DFT results

1. Mg7S2Te5 (R3m): MACE-MPA-0 (machine-learned potential) elastic stiffness c44 11.71 GPa, isotropic Poisson ratio (VRH) 0.349, polycrystalline longitudinal sound velocity 4.338 km/s, transverse sound velocity vt of the polycrystalline aggregate 2.088 km/s, Debye temperature ΘD from the average sound velocity 222.4 K
2. Rh4Si3As (Pm): r²SCAN minimum rhodium–silicon bond distance d_min 2.40 Å, minimum rhodium–arsenic bond distance d_min 2.42 Å
3. orthorhombic aluminum molybdate, Mn_Mo defect, on the 8d position, fractional coordinates 0.15, 0.1, 0.38: r²SCAN with HSE06 band edges trap level Et − Ev (0/-1) 3.00 eV, trap depth Ec − Et (0/-1) 2.29 eV
4. La3S4 (I-43d): r²SCAN with the coupling to phonons r2SCAN electronic specific heat coefficient γ, including any spin-orbit correction 49.05 mJ/(mol K²)